Calculated properties

The (130) facet of Ba₂ZnBi₂ (space group #72) (Ba-terminated, with Bi and BaBi beneath) was studied in r2SCAN+rVV10, where its calculated band gap at the surface equals 0.36 eV.
The (331) facet of vacancy-ordered double perovskite Cs₂SnCl₆ (terminated by 2 Cl, with CsCl beneath) was studied in r2SCAN+rVV10, where its calculated band gap at the surface equals 2.82 eV.
The (110) facet of BaPt(PO₄)₂ (space group #12) (O-terminated, with P, O and 2 O beneath) was studied in r²SCAN, where its calculated band gap at the surface equals 0.55 eV.
Within r2SCAN+U, the (101̄1) facet of MgCrF₆ (space group #148) (terminated by half a plane of Mg, with F beneath) is found to have a calculated band gap at the surface of 0.58 eV.